Simulation summary

AuBa2P (Fm-3m, no. 225)
functional: DFT (PBEsol)
lowest zone-center optical phonon frequency (negative if imaginary): 64.59 1/cm
birefringence Δn (ne − no): 0.000

Zr2UY3N6 (C2/m, no. 12)
functional: DFT (r2SCAN)
formation energy per atom: -1.89 eV per atom

GaPd2YSi (P4/nmm, no. 129)
functional: DFT (r2SCAN)
ρλ along the worst axis: 21.0 ×10⁻¹⁶ Ω m²

C30H40FeN2S6 (P-1)
functional: r2SCAN+rVV10
shortest H–C distance: 1.09 Å
shortest N–C distance: 1.36 Å
first-neighbor distance r(C–C): 1.40 Å
shortest C–S distance: 1.66 Å
shortest Fe–C distance: 2.05 Å